crystal	space group	theory	remark	result
CuZn<sub>2</sub>Au<sub>3</sub>Si<sub>2</sub>Te<sub>8</sub>	P2	HSE06	-	theoretical density 4.88 g/cm^3; energy relative to competing phases 61 meV per atom
Ca2LaSc	P4mm	PET-OMat-S (machine-learned potential)	-	frequency of the lowest Γ-point optical mode (negative values denote imaginary frequencies) 80.31 cm-1
AgCuAl<sub>2</sub>	P6<sub>3</sub>mc	PBEsol	without LO-TO splitting	highest phonon wavenumber at q = 0 (without LO–TO splitting) 317 cm-1
AgCrTiS<sub>4</sub>	P2/m	r²SCAN	-	elastic tensor component C<sub>44</sub> 5.0 GPa; elastic tensor component C<sub>55</sub> 12.4 GPa; elastic tensor component C<sub>66</sub> 43.0 GPa; elastic tensor component C<sub>15</sub> 0.1 GPa; elastic tensor component C<sub>25</sub> -3.1 GPa; elastic tensor component C<sub>35</sub> -5.3 GPa